DFT results

formula & symmetry & functional & result \\
\hline
tetragonal Fe2 Gd1 Ge1 P1 & I4mm & DFT-r2SCAN & E_above_hull 119 meV per atom; cohesive energy 4.76 eV atom⁻¹; density of states at the Fermi level 0.36 per eV per atom; band-structure Sommerfeld coefficient γ_band 4.25 mJ/(mol K²); crystal density 7.85 g/cm^3 \\
orthorhombic ruthenium zinc boride (Ru5Zn2B4) & Pbam & DFT-r2SCAN & E_above_hull 43 meV per atom; cohesive energy 5.64 eV atom⁻¹; density of states at the Fermi level 0.37 per eV per atom; band-structure Sommerfeld coefficient γ_band 9.7 mJ/(mol K²); crystal density 9.37 g/cm^3 \\
tetragonal intermetallic TaAu & P4/nmm & DFT-PBEsol & lowest optical phonon frequency at Γ (imaginary shown as negative) 51.15 cm^-1; linear CTE α_avg (300 K) 9.166 ppm/°C; macroscopic Grüneisen parameter at room temperature 2.312; CP(T = 300 K) 50.50 J/(mol K); standard entropy at 298.15 K 84.98 J/(mol K) \\
rhombohedral bismuth tin selenide (Bi2Sn3Se6) & R-3m & r2SCAN+rVV10 & heat capacity at constant volume (50 K) 155 J/(mol K); heat capacity at constant volume (100 K) 232 J/(mol K); heat capacity at constant volume (200 K) 263 J/(mol K); heat capacity at constant volume (298 K) 270 J/(mol K); heat capacity at constant volume (600 K) 273 J/(mol K); heat capacity at constant volume (1000 K) 274 J/(mol K) \\